Computed values

When Sr24MoSi7O7N in P1, #1 is calculated with r2SCAN+rVV10, the conventional cell volume is 1027 Å³ and the number of atoms in the cell is 40.
When PdFePt2Ni4 in Pmmm, #47 is calculated with PET-OMat-S (machine-learned potential), the conventional cell volume (8 atoms) is 102.5 Å³.